Calculated properties

According to r2SCAN+U, NaCoInF6 (P-31c) has a 3d orbital population per Co atom (occupied states) of 7.1, a normalized first moment of the occupied Co 3d projected density of states about the VBM of -2.02 eV, a 5s orbital population per In atom (occupied states) of 0.4, a normalized first moment of the occupied In 5s projected density of states about the VBM of -6.10 eV, a 5p orbital population per In atom (occupied states) of 0.5 and a normalized first moment of the occupied In 5p projected density of states about the VBM of -4.60 eV.
According to r2SCAN+rVV10, C<sub>6</sub>H<sub>12</sub>Cl<sub>2</sub>CuN<sub>4</sub>O<sub>4</sub> (#14) has a 3d orbital population per Cu atom (occupied states) of 9.2, a normalized first moment of the occupied Cu 3d projected density of states about the VBM of -2.20 eV, a 2p orbital population per C atom (occupied states) of 2.2, a normalized first moment of the occupied C 2p projected density of states about the VBM of -6.44 eV, a 2p orbital population per O atom (occupied states) of 4.7 and a normalized first moment of the occupied O 2p projected density of states about the VBM of -4.56 eV.
At the r²SCAN level, YPd<sub>6</sub>Zn<sub>5</sub> (#65) shows a 4d orbital population per Y atom (occupied states) of 2.3, an occupied Y 4d band centre relative to E<sub>F</sub> of -3.23 eV, a 4d orbital population per Pd atom (occupied states) of 9.5, an occupied Pd 4d band centre relative to E<sub>F</sub> of -3.40 eV, a 3d orbital population per Zn atom (occupied states) of 10 and an occupied Zn 3d band centre relative to E<sub>F</sub> of -7.53 eV.
According to r²SCAN, CaIn<sub>6</sub>Ga (#123) has a 4p orbital population per Ga atom (occupied states) of 1.7 and an occupied Ga 4p band centre relative to E<sub>F</sub> of -3.77 eV.
At the r2SCAN+rVV10 level, CdH<sub>2</sub>SCl<sub>2</sub> (#36) shows a 4d orbital population per Cd atom (occupied states) of 10, a normalized first moment of the occupied Cd 4d projected density of states about the VBM of -6.72 eV, a 1s orbital population per H atom (occupied states) of 0.6, a normalized first moment of the occupied H 1s projected density of states about the VBM of -4.87 eV, a 3p orbital population per S atom (occupied states) of 4.4 and a normalized first moment of the occupied S 3p projected density of states about the VBM of -2.97 eV.
According to r2SCAN+rVV10, TlSi<sub>3</sub>As<sub>3</sub> (#55) has a 4p orbital population per As atom (occupied states) of 3.5 and a normalized first moment of the occupied As 4p projected density of states about the VBM of -3.60 eV.
According to r2SCAN+rVV10, Sr<sub>2</sub>GeSe<sub>2</sub>S<sub>2</sub> (#11) has a 4s orbital population per Ge atom (occupied states) of 1.2, a normalized first moment of the occupied Ge 4s projected density of states about the VBM of -9.99 eV, a 4p orbital population per Ge atom (occupied states) of 2.3, a 4p orbital population per Se atom (occupied states) of 4.9, a normalized first moment of the occupied Se 4p projected density of states about the VBM of -1.78 eV and a 3p orbital population per S atom (occupied states) of 5.0.
At the r²SCAN level, AuScOSe (#17) shows a 5d orbital population per Au atom (occupied states) of 9.6, a normalized first moment of the occupied Au 5d projected density of states about the VBM of -3.25 eV, a 3d orbital population per Sc atom (occupied states) of 1.3, a normalized first moment of the occupied Sc 3d projected density of states about the VBM of -4.19 eV, a 2p orbital population per O atom (occupied states) of 5.0 and a normalized first moment of the occupied O 2p projected density of states about the VBM of -4.58 eV.
According to r²SCAN, BaMgGaGe<sub>2</sub> (#119) has a 4s orbital population per Ge atom (occupied states) of 1.6, an occupied Ge 4s band centre relative to E<sub>F</sub> of -8.11 eV, a 4p orbital population per Ge atom (occupied states) of 3.4 and an occupied Ge 4p band centre relative to E<sub>F</sub> of -2.44 eV.
According to r2SCAN+rVV10, ReTe<sub>2</sub>Cl<sub>4</sub> (#82) has a 3p orbital population per Cl atom (occupied states) of 5.4 and a normalized first moment of the occupied Cl 3p projected density of states about the VBM of -2.58 eV.
According to r²SCAN, Ti2V4Au3C3 (C2/c) has a 2p orbital population per C atom (occupied states) of 3.3 and an occupied C 2p band centre relative to E<sub>F</sub> of -4.29 eV.
According to r²SCAN, Er<sub>4</sub>Os<sub>7</sub>Ge<sub>6</sub> (#229) has a 4p orbital population per Ge atom (occupied states) of 2.8 and an occupied Ge 4p band centre relative to E<sub>F</sub> of -3.46 eV.
At the r²SCAN level, CaRh2PdB (P4/mmm) shows a 4d orbital population per Rh atom (occupied states) of 8.5, an occupied Rh 4d band centre relative to E<sub>F</sub> of -1.99 eV, a 4d orbital population per Pd atom (occupied states) of 9.3, an occupied Pd 4d band centre relative to E<sub>F</sub> of -3.10 eV, a 2p orbital population per B atom (occupied states) of 2.5 and an occupied B 2p band centre relative to E<sub>F</sub> of -3.97 eV.
At the r²SCAN level, NbCuGeSi (#129) shows a 4p orbital population per Ge atom (occupied states) of 2.6, an occupied Ge 4p band centre relative to E<sub>F</sub> of -4.60 eV, a 3p orbital population per Si atom (occupied states) of 3.0 and an occupied Si 3p band centre relative to E<sub>F</sub> of -4.16 eV.
At the r²SCAN level, SrSnSe2F (P4/nmm) shows a 5s orbital population per Sn atom (occupied states) of 1.6, an occupied Sn 5s band centre relative to E<sub>F</sub> of -6.66 eV, a 5p orbital population per Sn atom (occupied states) of 1.5, an occupied Sn 5p band centre relative to E<sub>F</sub> of -3.10 eV, a 4p orbital population per Se atom (occupied states) of 4.7 and an occupied Se 4p band centre relative to E<sub>F</sub> of -2.16 eV.
At the r²SCAN level, Ti<sub>3</sub>Cu<sub>2</sub>Ga<sub>4</sub> (#12) shows a 3d orbital population per Ti atom (occupied states) of 2.9, an occupied Ti 3d band centre relative to E<sub>F</sub> of -1.61 eV, a 3d orbital population per Cu atom (occupied states) of 9.6, an occupied Cu 3d band centre relative to E<sub>F</sub> of -3.60 eV, a 4s orbital population per Ga atom (occupied states) of 1.1 and an occupied Ga 4s band centre relative to E<sub>F</sub> of -7.18 eV.
At the r2SCAN+U+rVV10 level, Na<sub>3</sub>MnBr<sub>6</sub> (#15) shows a 3d orbital population per Mn atom (occupied states) of 5.1, a normalized first moment of the occupied Mn 3d projected density of states about the VBM of -3.93 eV, a 4p orbital population per Br atom (occupied states) of 5.6 and a normalized first moment of the occupied Br 4p projected density of states about the VBM of -1.72 eV.
According to r²SCAN, La<sub>3</sub>Ag<sub>2</sub>In (#164) has a 5s orbital population per In atom (occupied states) of 1.2, an occupied In 5s band centre relative to E<sub>F</sub> of -5.39 eV, a 5p orbital population per In atom (occupied states) of 2.3 and an occupied In 5p band centre relative to E<sub>F</sub> of -1.32 eV.
At the r²SCAN level, NaBaScF<sub>6</sub> (#163) shows a 5p orbital population per Ba atom (occupied states) of 5.9, a normalized first moment of the occupied Ba 5p projected density of states about the VBM of -8.10 eV, a 3d orbital population per Sc atom (occupied states) of 1.0, a normalized first moment of the occupied Sc 3d projected density of states about the VBM of -1.53 eV, a 2p orbital population per F atom (occupied states) of 5.7 and a normalized first moment of the occupied F 2p projected density of states about the VBM of -0.84 eV.
At the r²SCAN level, Ag<sub>5</sub>BiS<sub>6</sub> (#12) shows a 4d orbital population per Ag atom (occupied states) of 9.6, an occupied Ag 4d band centre relative to E<sub>F</sub> of -4.07 eV, a 6s orbital population per Bi atom (occupied states) of 1.9, an occupied Bi 6s band centre relative to E<sub>F</sub> of -10.53 eV, a 6p orbital population per Bi atom (occupied states) of 2.2 and a 3p orbital population per S atom (occupied states) of 4.7.
At the r²SCAN level, Gd<sub>5</sub>Mg<sub>3</sub> (#123) shows a 5d orbital population per Gd atom (occupied states) of 2.4, an occupied Gd 5d band centre relative to E<sub>F</sub> of -1.20 eV, a 4f orbital population per Gd atom (occupied states) of 7.0 and an occupied Gd 4f band centre relative to E<sub>F</sub> of -5.76 eV.
According to r²SCAN, Ca<sub>4</sub>LaPd<sub>2</sub> (#11) has a 5d orbital population per La atom (occupied states) of 2.3, an occupied La 5d band centre relative to E<sub>F</sub> of -1.53 eV, a 4f orbital population per La atom (occupied states) of 0.1, an occupied La 4f band centre relative to E<sub>F</sub> of -1.88 eV, a 4d orbital population per Pd atom (occupied states) of 9.6 and an occupied Pd 4d band centre relative to E<sub>F</sub> of -3.14 eV.
At the r²SCAN level, AcZn2PN4 (I-42m) shows a 3p orbital population per P atom (occupied states) of 1.2, a normalized first moment of the occupied P 3p projected density of states about the VBM of -5.35 eV, a 2p orbital population per N atom (occupied states) of 4.3 and a normalized first moment of the occupied N 2p projected density of states about the VBM of -3.12 eV.
According to r2SCAN+rVV10, Tl<sub>2</sub>ZrSeS<sub>2</sub> (#11) has a 3p orbital population per S atom (occupied states) of 4.7 and a normalized first moment of the occupied S 3p projected density of states about the VBM of -3.08 eV.
According to r²SCAN, K<sub>5</sub>In<sub>3</sub>F<sub>14</sub> (#128) has a 2p orbital population per F atom (occupied states) of 5.7 and a normalized first moment of the occupied F 2p projected density of states about the VBM of -1.02 eV.
According to r²SCAN, Sr<sub>3</sub>Ag<sub>2</sub>Zn<sub>9</sub> (#71) has a 4d orbital population per Ag atom (occupied states) of 9.9, an occupied Ag 4d band centre relative to E<sub>F</sub> of -5.05 eV, a 3d orbital population per Zn atom (occupied states) of 10 and an occupied Zn 3d band centre relative to E<sub>F</sub> of -7.41 eV.
According to r2SCAN+U, CrP4O12 (P-1) has a 3d orbital population per Cr atom (occupied states) of 4.0, a normalized first moment of the occupied Cr 3d projected density of states about the VBM of -2.78 eV, a 3p orbital population per P atom (occupied states) of 1.1, a normalized first moment of the occupied P 3p projected density of states about the VBM of -6.36 eV, a 2p orbital population per O atom (occupied states) of 4.9 and a normalized first moment of the occupied O 2p projected density of states about the VBM of -3.80 eV.
According to r²SCAN, Na<sub>2</sub>PtF<sub>6</sub> (#136) has a 5d orbital population per Pt atom (occupied states) of 7.4, a normalized first moment of the occupied Pt 5d projected density of states about the VBM of -3.08 eV, a 2p orbital population per F atom (occupied states) of 5.6 and a normalized first moment of the occupied F 2p projected density of states about the VBM of -3.33 eV.
At the r2SCAN+U level, Fe<sub>17</sub>InO<sub>24</sub> (#44) shows a 3d orbital population per Fe atom (occupied states) of 5.9, a normalized first moment of the occupied Fe 3d projected density of states about the VBM of -5.79 eV, a 5s orbital population per In atom (occupied states) of 0.5, a normalized first moment of the occupied In 5s projected density of states about the VBM of -6.87 eV, a 5p orbital population per In atom (occupied states) of 0.8 and a normalized first moment of the occupied In 5p projected density of states about the VBM of -5.38 eV.
According to r²SCAN, Sc<sub>4</sub>Pt<sub>2</sub>AgGa (#166) has a 4s orbital population per Ga atom (occupied states) of 1.3, an occupied Ga 4s band centre relative to E<sub>F</sub> of -6.67 eV, a 4p orbital population per Ga atom (occupied states) of 2.7 and an occupied Ga 4p band centre relative to E<sub>F</sub> of -2.58 eV.
At the r2SCAN+U level, monoclinic ilvaite CaFe<sub>3</sub>Si<sub>2</sub>O<sub>8</sub>(OH) shows a 2p orbital population per O atom (occupied states) of 5.2 and a normalized first moment of the occupied O 2p projected density of states about the VBM of -4.50 eV.
According to r²SCAN, CaTaNbO<sub>6</sub> (#163) has a 5d orbital population per Ta atom (occupied states) of 2.3, a normalized first moment of the occupied Ta 5d projected density of states about the VBM of -3.35 eV, a 4d orbital population per Nb atom (occupied states) of 2.5, a normalized first moment of the occupied Nb 4d projected density of states about the VBM of -3.40 eV, a 2p orbital population per O atom (occupied states) of 4.9 and a normalized first moment of the occupied O 2p projected density of states about the VBM of -1.85 eV.